Task: estimate the r2SCAN result for Al3 Pd4 Sc2 (No. 64).
Answer: unscreened Drude ħω_p 3.30 eV, lowest unscreened intraband plasma energy over electric-field directions 3.10 eV, energy of the lowest-lying plasmon 12.49 eV, plasmonic FOM (−Re ε/Im ε) at 633 nm 0.29, solar absorptance of an opaque sample 40 % and luminous transmittance of a 10 nm thick film 33 %

Task: estimate the r2SCAN result for Au1 Ru2 Sc8 (No. 44).
Answer: unscreened Drude ħω_p 1.70 eV, lowest unscreened intraband plasma energy over electric-field directions 1.11 eV, energy of the lowest-lying plasmon 12.55 eV, solar absorptance of an opaque sample 48 %, luminous transmittance of a 10 nm thick film 24 % and spectral width of the indefinite-permittivity range 0.00 eV